Task: estimate the DFT-r2SCAN result for rubidium potassium scandium fluoride (Rb2KScF6) (space group I4/m, no. 87).
Answer: theoretical density 3.38 g/cc

Q: What does DFT-r2SCAN give for a (101) slab of Ag$_3$HfSc$_4$ (space group P4/mmm) (outermost layer Ag, subsurface Sc and Ag and, on the other side, outermost layer Sc, subsurface Ag)?
A: The mean surface energy γ is 1.48 J/m² and the average isotropic surface stress (positive = tensile) is 1.4 N/m.

Task: estimate the DFT-HSE06 result for CsI$_3$Sr (space group Cmcm).
Answer: calculated E$_g$^dir 4.877 eV

Q: What does DFT-r2SCAN give for HfMn (space group Fd-3m)?
A: The formation energy is -0.13 eV atom⁻¹.

Task: estimate the r2SCAN+rVV10 result for K2LaPuSe4 (space group P2/m).
Answer: magnetization 0.24 T

Q: What does r2SCAN+rVV10 give for the (21-31) surface of HgIn2Te4 (space group R3)?
A: The specific surface energy is 0.42 J/m².

Task: estimate the r2SCAN with the coupling to phonons result for Bi$_2$La (space group Cmce).
Answer: electronic specific heat coefficient γ calculated with r2SCAN 3.15 mJ/(mol K²)

Q: What does DFT-r2SCAN give for the (110) surface of TlBH4 (space group P42/nmc)?
A: The specific surface energy is 0.10 J/m².

Task: estimate the DFT-HSE06 result for a Se$_\text{Bi}$ center (12-fold site) in Ba$_5$Bi$_2$O$_2$ (space group P4/mmm) (1 in 8).
Answer: calculated largest gap near E$_F$ 0.584 eV and maximum spin magnetic moment on a single atom 0.012 μ_B

Task: estimate the DFT-r2SCAN result for an In$_\text{Zn}$ center (site 1 of 3) in Ba$_2$Ge$_3$PdZn$_4$ (space group C222) (1 in 12) (remark: doubtful: it includes the strain energy of another functional's geometry).
Answer: ΔE$_{sub}$ 0.08 eV

Q: What does r2SCAN+rVV10 give for Br$_6$Na$_2$Te (space group R-3)?
A: The closest Te–Br contact distance is 2.73 angstrom and the closest Na–Br contact distance is 2.93 angstrom.

Q: What does DFT-r2SCAN give for Ag$_7$Zn (space group Fm-3m)?
A: The volume per atom is 16.9 A^3/atom.

Task: estimate the DFT-r2SCAN result for CuO$_3$Sr$_2$ (space group Immm) (remark: without LO-TO splitting).
Answer: top zone-centre optical mode 528 cm^-1

Task: estimate the r2SCAN+U result for FeV3O8 (space group Cm).
Answer: volume per atom 11.5 A^3/atom

Task: estimate the DFT-r2SCAN result for a V$_\text{As}^{×}$ center in As$_2$PPd$_8$ (space group P-1) (33-atom cell).
Answer: N(E) within ~0.4 eV of E$_F$ 0.399 states/eV per atom

Task: estimate the DFT-r2SCAN result for AsP$_5$Y$_6$ (space group C2/m).
Answer: modulus of rigidity 62.8 GPa, Young modulus 152 GPa, Poisson coefficient 0.21, theoretical density 4.55 g/cc, B 88.3 GPa and A$_U$ 0.36

Q: What does r2SCAN+rVV10 with HSE06 band edges give for a Mg$_\text{i}$ center in As$_2$Ba$_2$Mg (space group Cmc2$_1$) (in the growth that favours it most) (remark: further charges may be stable)?
A: The ΔH$_f$ (E$_F$ = E$_{VBM}$ + E$_g$/2) is 1.02 eV.

Q: What does DFT-HSE06 give for Cd substituting for Sn in Pd9Ag2Sn (space group P4/mmm) (1 in 4)?
A: The ΔE$_{sub}$ is 1.13 eV.

Task: estimate the r2SCAN+rVV10 result for Cd$_3$Cl$_3$P (space group Pnma).
Answer: closest Cd–P contact distance 2.44 angstrom and closest Cd–Cl contact distance 2.53 angstrom

Task: estimate the DFT-r2SCAN result for Rb3Y3PuO8 (space group R-3m).
Answer: conduction-band density-of-states effective mass 8.1 m_0, conduction band effective density of states N$_c$ at 300 K 5.8e+20 cm^-3, energy of the next same-spin conduction band above the lowest conduction band 0.04 eV, spin splitting between the conduction band edges 1.01 eV, effective mass of holes 7.1 m_0 and hole DOS mass m$_{dh}$ 5.3 m_0

Q: What does r2SCAN+rVV10 give for As$_4$BeMgSn$_2$ (space group I-4) (at 600 K)?
A: The lattice contribution to the thermal conductivity is 7.1 W m⁻¹ K⁻¹, the isotope-pure lattice thermal conductivity (LTC) is 7.2 W m⁻¹ K⁻¹, the lattice thermal conductivity including grain-boundary scattering (100 nm grains) is 3.5 W m⁻¹ K⁻¹, the phonon thermal diffusivity D$_{ph}$ is 4.3 mm²/s, the isochoric heat capacity Cv is 1.64 MJ/(m³ K) and the heat-capacity-weighted anharmonic phonon linewidth as a percentage of frequency is 1.8.

Task: estimate the DFT-r2SCAN result for a (100) slab of Cu$_2$O$_{10}$P$_2$U (space group C2/m) (outermost layer a half-occupied layer of Cu, subsurface 2 O).
Answer: specific surface energy 0.58 J/m²

Task: estimate the SevenNet-0+D3(BJ) (machine-learned potential) result for Th3Se3H3IBr2 (space group Cm).
Answer: lowest zone-center optical phonon frequency (negative if imaginary) 36.72 cm^-1

Task: estimate the r2SCAN+rVV10 result for a (11-20) slab of Ag$_3$S$_6$Sb$_2$Sc (space group R3).
Answer: specific surface energy 0.52 J/m²

Task: estimate the DFT-r2SCAN result for VAs (space group Cmcm).
Answer: elastic modulus c$_{11}$ 174 GPa, elastic modulus c$_{12}$ 51.8 GPa, elastic modulus c$_{13}$ 90.3 GPa, elastic modulus c$_{22}$ 141 GPa, elastic modulus c$_{23}$ 90.4 GPa and elastic modulus c$_{33}$ 248 GPa

Q: What does r2SCAN+rVV10 give for hafnium silicon aluminum yttrium oxide glass (Si/(Hf+Si+Al+Y) = 0.34, Al/(Hf+Si+Al+Y) = 0.11, Y/(Hf+Si+Al+Y) = 0.1) (remark: a learned potential made the glass)?
A: The average Z*(Al) is 2.92 e, the average Z*(Hf) is 4.68 e, the average Z*(O) is -2.10 e, the average Z*(Si) is 3.44 e and the average Z*(Y) is 3.82 e.

Q: What does DFT-r2SCAN give for the (100) surface of LaMnN2 (space group Pmmn) (ending in LaMnN2 over LaMnN2)?
A: The Mn magnetic moment (topmost sites, within atomic spheres) is 2.99 μ_B.

Q: What does DFT-r2SCAN give for C$_5$NbSi$_3$Ta (space group P3m1) (at 1.5 GPa)?
A: The phonon-limited in-plane resistivity ρ$_{ab}$ at 300 K is 122.7 μΩ cm, the ρ$_c$ (phonon-limited, 300 K) is 629.2 μΩ cm, the electron-phonon mass enhancement parameter λ is 1.495 and the conduction-electron mean free path at 300 K is 1.849 nm.

Task: estimate the DFT-r2SCAN result for SSe$_4$Zn$_5$ (space group R3m).
Answer: modulus of rigidity 31.0 GPa, Young modulus 80.7 GPa, Poisson coefficient 0.30, theoretical density 5.08 g/cc, B 67.5 GPa and A$_U$ 0.83

Q: What does OFR2 give for MgMnRu4Ga2 (space group Immm)?
A: The N(E) within ~0.4 eV of E$_F$ is 0.805 states/eV per atom, the degree of spin polarisation around E$_F$ is 10.96 % and the maximum spin magnetic moment on a single atom is 2.577 μ_B.

Task: estimate the DFT-r2SCAN result for AgCo$_2$Ti (space group P4/mmm) (remark: doubtful).
Answer: theoretical density 8.637 g/cc, avg. NN distance r$_{NN}$ 2.611 angstrom, cell parameter a 3.879 angstrom, cell parameter along the c axis 3.497 angstrom and ⟨d$_{NN}$⟩ (Ag site, 12-fold coordination) 2.655 angstrom

Task: estimate the DFT-r2SCAN result for AgAu$_2$Sn$_4$ (space group C2/m).
Answer: elastic modulus c$_{44}$ 13.6 GPa, elastic modulus c$_{55}$ 23.6 GPa, elastic modulus c$_{66}$ 25.6 GPa, elastic modulus c$_{15}$ -5.8 GPa, elastic modulus c$_{25}$ -6.6 GPa and elastic modulus c$_{35}$ 3.0 GPa